First-principles data

crystal; symmetry; case; functional; remark; theoretical band gap [eV]; measured
Ta3NbO10; Cm; at 4 GPa; DD-PBE0; -; 3.44; -
Cu2CdSiS4; Pmn21; uniaxial [010] strain of +1.5%, laterally clamped; GW (G0W0 from r2SCAN); doubtful: the differences between the cells may be largely numerical noise or rounding; 1.86; unstrained Cu2CdSiS4 (wurtz-stannite, Pmn21): band gap 2.45 eV (300 K, indirect)
Ga2CO; I-42d; lattice parameters set to Al2CO values; HSE06; -; 3.08; -
Cu2SiSe3; Cc; -; r2SCAN; -; 0.70; -
NaNdFeWO6; P21; -; r2SCAN+U; 4f levels left out; 2.03; -
PdO2F; C2221; under biaxial strain of +3% in the (010) plane, other dimensions fixed; HSE06; -; 0.00; -
ScSb3Te6; R-3m; -; HSE06+D3; -; 0.73; -
3C-SiC; F-43m; -; revTPSS; -; 1.19; band gap 2.2 eV (3C, 298 K)
BaPt2P3; P21/c; -; HSE06; -; 0.47; -
RbAu4Ga4; I4/m; -; r2SCAN; -; 0.00; -
LaZn3; P63/mmc; -; HISS; -; 0.00; -
Ti3Cu2Ga4; C2/m; -; r2SCAN; -; 0.00; -